Calculated properties

When B1 Co2 Si1 Zr1 [I4mm] is calculated with GGA-PBEsol, the bulk elastic modulus is 224 GPa.
When Ir2 Os1 Zr5 [Amm2] is calculated with r²SCAN, the bulk elastic modulus is 167 GPa.
We ran r²SCAN on B2 Co5 Fe1 Sc2 [P4/mbm] and found that its bulk elastic modulus is 191 GPa.
We ran PET-MAD-S 1.6 (machine-learned potential) on Cd4SSe2Te [P4/mmm] and found that its bulk elastic modulus is 60 GPa.
When Co4 Fe3 [R3̄] is calculated with r²SCAN, the bulk elastic modulus is 200 GPa.
When In5 Se8 [P4̄2m] is calculated with r²SCAN, the bulk elastic modulus is 18 GPa.
We ran r2SCAN+U on Cu3MgGe2O8 [P43212] and found that its bulk elastic modulus is 155 GPa.
We ran r²SCAN on Ta5Ge3 [I4/mcm] and found that its bulk elastic modulus is 210 GPa.